Q: What does r2SCAN meta-GGA give for C11b WSi2 (at T = 600 K)?
A: The median free path (heat carriers) is 27 nm, the median speed (heat carriers) is 3.5 km/s and the median lifetime (heat carriers) is 7.6 ps.

Q: What does r2SCAN meta-GGA give for BaMg3(P2O7)2 in P21/c (at 300 K)?
A: The median free path (heat carriers) is 38 nm, the median speed (heat carriers) is 3.4 km/s and the median lifetime (heat carriers) is 10 ps.

Q: What does r²SCAN+U give for CuNi2TeO6 in P1 (at T = 300 K)?
A: The median free path (heat carriers) is 51 nm, the median speed (heat carriers) is 3.4 km/s and the median lifetime (heat carriers) is 13 ps.

Task: estimate the r²SCAN+U result for SrVMoO6 in P1 (at T = 300 K).
Answer: median free path (heat carriers) 19 nm, median speed (heat carriers) 3.1 km/s and median lifetime (heat carriers) 5.6 ps

Q: What does r²SCAN+rVV10 give for AcSI in R-3m (at 300 K)?
A: The median free path (heat carriers) is 31 nm, the median speed (heat carriers) is 1.4 km/s and the median lifetime (heat carriers) is 21 ps.

Q: What does r2SCAN meta-GGA give for Mg2GeS4 in I-42m (at T = 600 K)?
A: The median free path (heat carriers) is 19 nm, the median speed (heat carriers) is 2.5 km/s and the median lifetime (heat carriers) is 7.5 ps.

Task: estimate the r2SCAN meta-GGA result for ZnBeS2 in Pmn21 (at T = 600 K).
Answer: median free path (heat carriers) 86 nm, median speed (heat carriers) 3.2 km/s and median lifetime (heat carriers) 24 ps

Q: What does r2SCAN meta-GGA give for half-Heusler TiPtGe in F-43m (at 300 K)?
A: The median free path (heat carriers) is 170 nm, the median speed (heat carriers) is 2.5 km/s and the median lifetime (heat carriers) is 44 ps.

Q: What does r2SCAN meta-GGA give for Ga8BiAs7 in F-43m (at T = 300 K)?
A: The median free path (heat carriers) is 110 nm, the median speed (heat carriers) is 2.3 km/s and the median lifetime (heat carriers) is 67 ps.

Task: estimate the r²SCAN+rVV10 result for SrCaMgP2 in Cmc21 (at T = 300 K).
Answer: median free path (heat carriers) 36 nm, median speed (heat carriers) 3.0 km/s and median lifetime (heat carriers) 11 ps

Q: What does r2SCAN meta-GGA give for B2AsP in I-42d (at T = 300 K)?
A: The median free path (heat carriers) is 750 nm, the median speed (heat carriers) is 4.9 km/s and the median lifetime (heat carriers) is 160 ps.

Q: What does r2SCAN meta-GGA give for RbLiS in P4/nmm (at 300 K)?
A: The median free path (heat carriers) is 41 nm, the median speed (heat carriers) is 2.2 km/s and the median lifetime (heat carriers) is 16 ps.

Q: What does r2SCAN meta-GGA give for bixbyite-type Pr2O3 (at T = 300 K)?
A: The median free path (heat carriers) is 140 nm, the median speed (heat carriers) is 2.7 km/s and the median lifetime (heat carriers) is 46 ps.

Task: estimate the r²SCAN+U result for V2MoF8 in C2/m (at T = 300 K).
Answer: median free path (heat carriers) 25 nm, median speed (heat carriers) 2.7 km/s and median lifetime (heat carriers) 8.8 ps

Task: estimate the r2SCAN meta-GGA result for ScCoAl5 in P4/mmm (at T = 300 K).
Answer: median free path (heat carriers) 30 nm, median speed (heat carriers) 4.2 km/s and median lifetime (heat carriers) 7.1 ps

Q: What does r2SCAN meta-GGA give for AgFeCr4Se8 in F-43m (at T = 300 K)?
A: The median free path (heat carriers) is 130 nm, the median speed (heat carriers) is 2.1 km/s and the median lifetime (heat carriers) is 42 ps.